Simulation summary

At the SevenNet-0+D3(BJ) (machine-learned potential) level, krypton (space group Im$\bar{3}$m) shows a volume of the unit cell of 101.1 Å³ and a number of atoms in the cell of 2.
At the rVV10 level, InAlPAs (space group Pmm2) shows a unit cell volume of 100.6 Å³ and a number of atoms in the cell of 4.